Computed values

| Crystal | Space group | Functional | Result |
|---|---|---|---|
| SrPdAuGe₂ | F222, No. 22 | PET-OMat-S (machine-learned potential) | unit cell volume (20 atoms) 424.9 Å³; volume per atom 21.25 Å³ |
| InB₂N₃ | C2/m, No. 12 | rev-vdW-DF2 | volume of the conventional unit cell 248.2 Å³; number of atoms in the cell 24 |
| MgAl2HfO6 | I-42m | MACE-MPA-0 (machine-learned potential) | unit cell volume 193.1 Å³; number of atoms in the cell 20 |
| CaZnAs | C2/m | DFT-r2SCAN | unit cell volume (Z = 4) 271.9 Å³; volume per atom 22.66 Å³ |
| Ag₂BiAsSnS₆ | P312, No. 149 | MACE-MPA-0 (machine-learned potential) | unit-cell volume 247.3 Å³; number of atoms in the cell 11; volume per atom 22.49 Å³ |
| Na₂HfTe₃ | C2/m, No. 12 | DFT-r2SCAN | unit cell volume 717.1 Å³; number of atoms in the cell 24 |
| sodium hydroxide (NaOH) | P2₁2₁2₁, No. 19 | DFT-PBE | unit cell volume 141.8 Å³; number of atoms in the cell 12 |
| LuBi | P63/mmc | DFT-r2SCAN | unit cell volume (Z = 2) 122.0 Å³; volume per atom 30.49 Å³ |
| rock-salt ZnO | Fm-3m | DFT-PBE | volume of the conventional unit cell 80.50 Å³; number of formula units Z 4 |
| rock-salt YN | Fm-3m | DFT-r2SCAN | conventional cell volume (Z = 4) 117.3 Å³ |
| Mg₂FeGa₃ | Cmcm, No. 63 | DFT-PBEsol | volume of the conventional unit cell 376.7 Å³; number of atoms in the cell 24; volume per atom 15.69 Å³ |
| Ba2BiTaO6 | R-3 | DFT-HSE06 | volume of the unit cell (hexagonal axes) 470.7 Å³; number of formula units Z 3 |
| MgAg2GeS4 | I-4 | MACE-MPA-0 (machine-learned potential) | volume of the conventional unit cell (Z = 2) 368.6 Å³ |
| SrLaCo | Cmcm, No. 63 | DFT-PBEsol | unit cell volume (Z = 4) 366.7 Å³; volume per atom 30.56 Å³ |
| Li3MgCd2Te3Br3 | Pmn21 | DFT-r2SCAN | unit cell volume 733.2 Å³; number of atoms in the cell 24 |
| A-type cerium sesquioxide | - | r2SCAN+U | volume of the conventional unit cell (Z = 1) 79.30 Å³; volume per atom 15.86 Å³ |
| SiGe | Cm | GFN1-xTB (tight binding) | volume of the unit cell 277.1 Å³; number of formula units Z 6 |
| WNi | P4/mmm | DFT-PBE | unit cell volume (Z = 1) 26.84 Å³ |
| Nb₃Mo₂ | Fmmm, No. 69 | HSEsol | conventional cell volume (Z = 4) 327.7 Å³; volume per atom 16.39 Å³ |
| Zr₄W | P1̄, No. 2 | PET-OMat-S (machine-learned potential) | unit cell volume 108.2 Å³; number of formula units Z 1; volume per atom 21.65 Å³ |
| YFeGe₂O₇ | C2/m, No. 12 | r2SCAN+U | unit-cell volume 545.2 Å³; number of atoms in the cell 44 |
| BaN2 | C2/c | DFT-r2SCAN | conventional cell volume (Z = 4) 221.0 Å³; volume per atom 18.42 Å³ |
| Co₄Sb₃AsS₄ | P1, No. 1 | r2SCAN+rVV10 | volume of the unit cell (Z = 1) 190.5 Å³ |
| K2InTiCl6 | R-3 | DFT-r2SCAN | cell volume V (hexagonal axes) 888.9 Å³; number of atoms in the cell 30 |